Computed values

compound & symmetry & case & method & remark & result \\
\hline
orthorhombic Ba₃SiCl₂ & Immm & - & r2SCAN meta-GGA & - & formation energy -1.69 eV/atom \\
Y4CoIn3 & P4/mmm & - & r2SCAN meta-GGA & - & reflectance (450 nm) 56 %; reflectance (550 nm) 50 %; reflectance (633 nm) 51 %; reflectance (650 nm) 52 % \\
double perovskite Sr₂DyNbO₆ & - & Li-for-Sr substitution & r2SCAN with HSE06 band edges & - & emission width at 300 K (electron capture at charge 0) 0.72 eV \\
CsErTa6Cl18 & P-31c & - & r2SCAN+rVV10 shifted to the HSE06 gap & - & refractive index at 589 nm (across c) 2.81; refractive index at 589 nm (along c) 1.87 \\
orthorhombic PaS₂I & Pmmn & - & r2SCAN with spin–orbit coupling & - & valence spin splitting 0.00 meV; valence spin splitting coefficient α 0.00 eV Å; conduction spin splitting 0.00 meV; conduction spin splitting coefficient α 0.00 eV Å \\
La2Ir2AsPO2 & P4mm & - & r2SCAN meta-GGA & - & mean Bader charge (La) 1.99 e; mean Bader charge (Ir) -0.44 e; mean Bader charge (As) -0.20 e; mean Bader charge (P) -0.23 e; mean Bader charge (O) -1.34 e \\
monoclinic Sr₂AgAu₃ & Cm & - & r2SCAN meta-GGA & - & elastic constant (C11) 83.8 GPa; elastic constant (C12) 51.5 GPa; elastic constant (C13) 37.4 GPa; elastic constant (C22) 104 GPa; elastic constant (C23) 52.6 GPa; elastic constant (C33) 76.3 GPa \\
Sn2TeS3 & C2/m & Sn vacancy, site 4i at 0.25 0 0.5, in the growth that favours it most & r2SCAN+rVV10 with HSE06 band edges & - & formation energy with Fermi level at valence band top (charge -2) 4.25 eV \\
monoclinic NaLiTi₂H₂F₁₂ & C2/c & - & r2SCAN meta-GGA & - & shear modulus 19 GPa; Young's modulus 46 GPa \\
tetragonal Sr₂Pd₄Zn₃Ga & P-4m2 & - & r2SCAN meta-GGA & - & permittivity at 633 nm (ε1) -12; permittivity at 633 nm (ε2) 13 \\
cubic Li₂PtGa & F-43m & - & r2SCAN meta-GGA & metallic, and in good metals electrons carry most of the heat & electronic thermal conductivity by Wiedemann Franz at 300 K 84 W/(m K); bulk over shear modulus 2.58; longitudinal sound speed 4.05 km/s; transverse sound speed 2.05 km/s; mean sound speed 2.30 km/s; Debye temperature 287 K; minimum lattice thermal conductivity 0.80 W/(m K) \\
Lu2CN & P4/mmm & (210) surface & r2SCAN meta-GGA & - & surface energy 1.37 J/m2 \\
C6H4N2O7U & C2 & - & r2SCAN+rVV10 & - & elastic constant (C46) -4.0 GPa \\
tetragonal InSn₂Br₅ & I4/mcm & mobile electrons & r2SCAN with spin–orbit coupling & - & highest power factor over relaxation time (300 K) 7.5 ×10¹⁰ W/(m K² s); highest power factor over relaxation time (600 K) 15 ×10¹⁰ W/(m K² s); highest power factor over relaxation time (900 K) 28 ×10¹⁰ W/(m K² s) \\
C18H10F8 & P-1 & - & HSE06 hybrid DFT & - & theoretical band gap 2.72 eV \\
tetragonal Y₅Au₄Zn & P4/mmm & - & r2SCAN meta-GGA & - & elastic constant (C11) 131 GPa; elastic constant (C12) 67.5 GPa; elastic constant (C13) 65.7 GPa; elastic constant (C33) 127 GPa; elastic constant (C44) 37.8 GPa; elastic constant (C66) 39.9 GPa \\